Calculated properties

Crystal, Theory, Areal binding energy [meV/Å^2], Interlayer separation [angstrom], Dipole-induced potential step at the interface [eV]
vertical BiITe/MoSe2 heterostructure of monolayers, r²SCAN+rVV10, 14.04, 3.608, -0.022
PbBi2Te4 on BiClTe, r²SCAN+rVV10, 12.38, 3.631, 0.01